Computed values

* hexagonal ScNiIn (P$\bar{6}$2m, #189): r2SCAN with the coupling to phonons Sommerfeld constant γ from r2SCAN 10.85 mJ/(mol K²)
* cubic Zr$_{4}$BN$_{3}$ (Pm$\bar{3}$m, #221): r2SCAN with the coupling to phonons Sommerfeld constant γ from r2SCAN 8.87 mJ/(mol K²)
* tetragonal Nb$_{2}$MoGe$_{2}$ (P4/mbm, #127): r2SCAN with the coupling to phonons Sommerfeld constant γ from r2SCAN 11.82 mJ/(mol K²)
* tetragonal Ba$_{2}$La$_{2}$Sc$_{2}$HfRu$_{2}$As$_{2}$O$_{8}$ (I4/mmm, #139): r2SCAN with the coupling to phonons Sommerfeld constant γ from r2SCAN 16.03 mJ/(mol K²)
* half-Heusler MgPdSb (F$\bar{4}$3m, #216): r2SCAN with the coupling to phonons Sommerfeld constant γ from r2SCAN 3.83 mJ/(mol K²)
* rhombohedral CaZrAs$_{2}$ (R$\bar{3}$m, #166): r2SCAN with the coupling to phonons Sommerfeld constant γ from r2SCAN 1.31 mJ/(mol K²)
* orthorhombic Pr$_{3}$In$_{2}$Sn$_{3}$ (Cmcm, #63): r2SCAN with the coupling to phonons Sommerfeld constant γ from r2SCAN 7.12 mJ/(mol K²)